First-principles data

SnZnHgO4 (P4122, no. 91) by DFT-r2SCAN → ΔHf -1.34 eV per atom
rutile CoF2 by r2SCAN+D3 (remark: D3 may have made this false) → polycrystalline shear modulus G 34.1 GPa, E (polycrystalline average) 93.6 GPa, isotropic Poisson's ratio 0.371, elastic constant C11 131 GPa, elastic constant C12 115 GPa, elastic constant C13 99.4 GPa [measured: shear modulus = 39.22 GPa (rutile, 298 K, Hill average from single-crystal elastic constants, resonance), Poisson's ratio = 0.347 (rutile, 298 K, Hill average from single-crystal elastic constants, ultrasonic pulse)]
MnBiPbO4 (P21/c, no. 14), temperature: 300 by DFT-HSE06 (remark: without scattering by spins) → κL along the highest-κL direction (BTE, HSE06, 300 K) 1.62 W/mK, κL,avg (300 K, isotopically pure, BTE, HSE06) 0.98 W/mK, κph(300 K) along a from HSE06 Boltzmann transport calculations 0.64 W/mK, BTE-calculated LTC along the b axis at 300 K using HSE06 0.69 W/mK, lattice thermal cond. κ_latt ∥ c (T = 300 K, HSE06, Boltzmann eq.) 1.62 W/mK
rock-salt TiC (Fm-3m), +1.5% uniaxial strain along [001] by GFN1-xTB (tight binding) (remark: without LO-TO splitting) → highest phonon wavenumber at q = 0 (without LO–TO splitting) 392 cm⁻¹